First-principles data

Calculations on tetragonal Mg3Rh4Si in I4/mmm with DFT-r2SCAN yield a highest phonon energy of 47 meV.
Calculations on P-6m2 MoP(0001) on P63/mmc CaIn2P2(0001) with r²SCAN+rVV10 with HSE06 band edges (remark: this method failed a lab check: a barrier's change between two metals on one substrate) yield an electron barrier of 1.16 eV and a hole barrier of -0.0174 eV.
With DFT-r2SCAN, we obtain for tetragonal CuMgZnF6 in P4_2nm an energy above hull of 24 meV/atom, a cohesive energy of 4.10 eV/atom and a density of 4.42 g/cm³.
With PET-MAD-S 1.6 (machine-learned potential), we obtain for In2GaAlSb4 in I-4 a lowest optical phonon at the zone centre (negative if imaginary) of 47.84 cm⁻¹, a mean lattice thermal conductivity at 300 K of 13.53 W/(m K), a lattice thermal conductivity across the c axis at 300 K of 14.07 W/(m K), a lattice thermal conductivity along the c axis at 300 K of 12.44 W/(m K) and a mean lattice thermal conductivity at 300 K with a single isotope of each element of 13.59 W/(m K).
With r²SCAN+U, we obtain for Ac2Mo2O7 in I41/a a calculated least direct gap of 1.16 eV.
Calculations on B2 ThSe with DFT-r2SCAN yield a permittivity at 633 nm (ε1) of -4.5 and a permittivity at 633 nm (ε2) of 11.
With DFT-r2SCAN, we obtain for cubic Ba2CdSbO6 in Fm-3m a shear modulus of 50 GPa and a Young's modulus of 129 GPa.
Calculations on monoclinic C7H5N5 in P2_1/m with r²SCAN+rVV10 yield a mean electron mass of 6.80 m_e.
Calculations on cubic FeSn3Se in Pm-3m with DFT-r2SCAN yield an energy above hull of 220 meV/atom, a cohesive energy of 3.36 eV/atom, a density of 6.99 g/cm³ and a formation energy with spin-orbit coupling of 0.041 eV/atom.
With DFT-r2SCAN, we obtain for La3Cu4As4O2 in I4/mmm a net moment of 0.00 μB/atom.
With r²SCAN+rVV10 and r²SCAN, we obtain for hexagonal LiMnO4·3H2O in P6_3mc an elastic constant (C11) of 65.0 GPa, an elastic constant (C12) of 24.1 GPa, an elastic constant (C13) of 12.4 GPa, an elastic constant (C33) of 38.0 GPa and an elastic constant (C44) of 13.5 GPa.
Calculations on Ba2Zn2P2O in C2/m with HSE06 with spin–orbit coupling yield a undoped conductivity over relaxation time (900 K) of 0.00033 ×10¹⁸ per Ω m s.